Calculated properties

SnSbSe<sub>4</sub> (space group P2/m, monoclinic) was studied in r2SCAN+rVV10, where its daylight through a 10 nm film equals 48 %, its width of hyperbolic range equals 0.31 eV and its mean interband ε2 from 800 to 2500 nm equals 3.5.
Within r²SCAN, BaAg<sub>4</sub>Al (space group P-6m2, hexagonal) is found to have a daylight through a 10 nm film of 48 %, a width of hyperbolic range of 0.00 eV and a mean interband ε2 from 800 to 2500 nm of 30.
Within r²SCAN, CaCuZn<sub>2</sub> (space group R3m, rhombohedral) is found to have a daylight through a 10 nm film of 46 %, a width of hyperbolic range of 0.00 eV and a mean interband ε2 from 800 to 2500 nm of 18.
SrCaNi4Si2 (space group P-6m2) was studied in r²SCAN, where its daylight through a 10 nm film equals 38 %, its width of hyperbolic range equals 0.75 eV and its mean interband ε2 from 800 to 2500 nm equals 8.5.
Within r²SCAN, Cu<sub>6</sub>Zn<sub>5</sub>Al (space group Cmmm, orthorhombic) is found to have a daylight through a 10 nm film of 57 %, a width of hyperbolic range of 0.00 eV and a mean interband ε2 from 800 to 2500 nm of 4.8.